Formula	Symmetry	Case	Theory	Remark	Electronic heat capacity coefficient γ [mJ/(mol K²)]	measured
Zr2MoGe2	P4/mbm, tetragonal	(100) face, film 6.8 angstroms in thickness	PBEsol+DMFT	-	13.185	-
RhPdO2	R-3m, rhombohedral	uniaxial [11-20] strain of -3%, laterally clamped	PBEsol+DMFT	-	1.588	-
NbTe2	R3m, rhombohedral	-	PBEsol+DMFT	-	9.084	NbTe2 (C2/m): Sommerfeld coefficient = 3 mJ/(mol K²)
Fe5Ir4	I4/mmm	+2.4% shear strain between [110] and [001]	PBEsol+DMFT	not the ground state	62.343	-
VSn3S8	P3m1, trigonal	-	PBEsol+DMFT	-	59.84	-
Co2AgSn4	R-3m	(0001) surface, 9.0 Å film	PBEsol+DMFT	-	14.315	-
Ba3ZrTiRuO9	Amm2	on the lattice of Sr3ZrTiRuO9	PBEsol+DMFT	-	59.35	-
Sc2TiCu3	Cmmm, orthorhombic	-	PBEsol+DMFT	-	24.222	-
NbCrN	P4/nmm, tetragonal	+2% [001] uniaxial strain	PBEsol+DMFT	-	2.832	-
orthorhombic MnAl6	-	-0.75% [001] uniaxial strain	PBEsol+DMFT	-	5.397	-
YNi2SiP	I4mm, tetragonal	(100) face, film 3.9 angstroms in thickness	PBEsol+DMFT	doubtful: the k-mesh, or the interpolation on it, may be too coarse	8.510	-
VSi2	Fm-3m	-	PBEsol+DMFT	-	14.763	VSi2 (P6222): Sommerfeld coefficient = 6.06 mJ/(mol K²) (low-temperature specific heat)